Computed values

When the point defect Zr_Ti in TiCo2Pt [P4_2/mmc] (1/8 substitution) is calculated with v2-sregTM, the density of states N(E) averaged over approximately EF ± 0.4 eV is 0.699 states/eV per atom, the near-EF spin polarization is -56.61 %, the net μ_spin per cell is 13.95 μB and the maximum atom-resolved spin moment is 1.181 μB.
When Bi10Te3 [R-3m] is calculated with Boltzmann equation in r²SCAN+rVV10 (remark: without scattering by electrons; metallic, and in good metals electrons carry most of the heat; the lattice part leaves out scattering by electrons, so may be too high), the average κ_lat (r2SCAN+vdW, 300 K) is 1.6 W/(m K).
We ran HSE06 on Mg3N2 [P6_3/mmc] ((0001) plane strained biaxially by -0.75%) (remark: without LO-TO splitting) and found that its highest optical phonon frequency at Γ is 688 cm-1.
When Rh2CoSe6 [C2/m] is calculated with PBEsol+DMFT, the highest long-lived on-site d-electron moment in the paramagnetic (PM) phase is 0.241 μB, the highest instantaneous on-site magnetic moment of the d electrons is 1.391 μB and the m*/m_band is 1.256.
We ran r²SCAN with HSE06 band edges on VP on 6H-SiC(000-1) (remark: this method failed its lab check) and found that its n-type Schottky barrier is 0.76 eV and its p-type Schottky barrier is 2.15 eV.
We ran r²SCAN on CuIn3P2Te2 [P-4m2] and found that its B0 is 58 GPa.
We ran r²SCAN on amorphous Fe82P18 (remark: a learned potential made the glass) and found that its ρ is 7.166 g cm⁻³, its average atomic coordination is 12.29, its average bond distance is 2.567 Å and its E_form is -0.082 eV/atom.
When the (1 1 0) facet of MgSc2Mn [P4/mmm] (4.5 Å thick layer) is calculated with PBEsol+DMFT, the highest long-lived on-site d-electron moment in the paramagnetic (PM) phase is 2.032 μB and the highest instantaneous on-site magnetic moment of the d electrons is 2.693 μB.
We ran r²SCAN+U on TlNpSn2Cl8 [P-1] and found that its energy above the convex hull is 59 meV per atom and its mass density is 4.08 g cm⁻³.
We ran HSE06 on CsK2Au3Br6 [C2/m] and found that its V/N is 49.7 Å3/atom.
We ran r²SCAN with HSE06 band edges on the point defect Au_i in AlN (remark: further charges may be stable) and found that its ZPL energy for hole capture by the -1 charge state is 3.89 eV, its dFC (hole capture, initial charge state -1) is 0.86 eV, its mean phonon energy of the q → q + 1 hole-capture transition with q = -1 is 69 meV and its lower-bound estimate of the Huang–Rhys parameter S for hole trapping in charge state -1 is 12.6.
When Ba3SrCa4Si4 [Pm] is calculated with r²SCAN, the shear modulus is 21 GPa and the Young modulus is 53 GPa.